Computed values

We ran r²SCAN+rVV10 on NH4CuPO4·H2O (Pmn21) and found that its hole effective mass parallel to the layers is 1.4 m0, its valence band DOS mass is 2.9 m0, its N_v at room temperature is 1.2e+20 cm⁻³, its VB1–VB2 splitting in the spin channel of the VBM is 0.59 eV and its energy separation between the spin-up and spin-down valence-band maxima is 0.57 eV.